First-principles data

crystal & space group & functional & result \\
\hline
ZrZn5 & Cmmm & hybrid DFT (HSE06) & conventional cell volume 194.1 Å³; number of atoms in the cell 12 \\
Ba$_{2}$PbBi$_{3}$Sb$_{2}$ & #65 & optB86b-vdW & volume of the unit cell 517.1 Å³; number of atoms in the cell 16 \\
CdInGeAsSeCl2 & P-3m1 & DFT (r2SCAN) & unit-cell volume 383.7 Å³; number of formula units Z 2; volume per atom 27.41 Å³ \\
KNa$_{2}$AsO$_{4}$ & #121 & PET-OMAD-S (machine-learned potential) & volume of the conventional unit cell 243.6 Å³; number of formula units Z 2; volume per atom 15.23 Å³ \\